OFR2 gives LaRuZn4 [F-43m] a unit cell volume (24 atoms) of 393.1 Å³.

r²SCAN predicts that Ce3Au4Si4 [Immm] has a unit cell volume of 462.7 Å³, a number of formula units Z of 2 and a volume per atom of 21.03 Å³.

OFR2 gives KNaLiP [R3m] a volume of the unit cell (hexagonal axes, Z = 3) of 308.9 Å³.

r²SCAN predicts that cesium dibromoiodide [R-3m] has a unit cell volume (hexagonal axes) of 489.3 Å³, a number of formula units Z of 3 and a volume per atom of 40.78 Å³.